[r2SCAN] ScAu2 [I4/mmm], (101) surface, ending in Au over Sc: electron work function = 4.66 eV
[PBEsol] Zr2Co2Sn [No. 127], (101) facet, 11.9 Å thick film: electron work function = 3.70 eV
[r2SCAN] Ho3Tm2S6 [No. 12], (131) facet: electron work function = 2.53 eV
[r2SCAN] ZrNiBi [No. 216], (100) facet, Ni-terminated, with ZrBi beneath: electron work function = 4.04 eV
[r2SCAN+rVV10] HgSn3SbP [No. 11], (10-1) facet, Hg-terminated, with Sn beneath: electron work function = 3.99 eV
[r2SCAN] LaTi2Al20 [No. 227], (100) facet, terminated by 2 Al, with 4 Al (out of LaAl4) and 2 Al beneath: electron work function = 4.39 eV
[r2SCAN] CaCu5Al7 [No. 44], (011) facet, CaCu2-terminated, with CuAl beneath: electron work function = 3.07 eV
[r2SCAN+rVV10] BiInS2 [No. 166], (0001) facet, terminated by a half-occupied layer of S, with Bi beneath: electron work function = 5.68 eV
[r2SCAN] Ta2Co3Ni [No. 166], (02-21) facet: electron work function = 4.41 eV
[vdW-DF3-opt2] YWB4 [No. 55], (010) facet, 17.4 Å thick film: electron work function = 4.51 eV
[r2SCAN] HoNiB4 [No. 139], (110) facet, terminated by a half-occupied layer of B, with B and Ho beneath: electron work function = 3.82 eV
[r2SCAN] Os8Al4Ge3Si6 [No. 15], (10-1) facet: electron work function = 4.53 eV